First-principles data

r2SCAN predicts that TiVMo₁₄ [Cmmm, no. 65] has an interband ε_2 at 3 eV of 24 and an interband ε_2 at 5 eV of 18.
r2SCAN predicts that Ca₂GaSn₂ [C2/m, no. 12] has an interband ε_2 at 0.5 eV of 45, an interband ε_2 at 0.75 eV of 27, an interband ε_2 at 1 eV of 28, an interband ε_2 at 1.25 eV of 20, an interband ε_2 at 1.5 eV of 20 and an interband ε_2 at 2 eV of 21.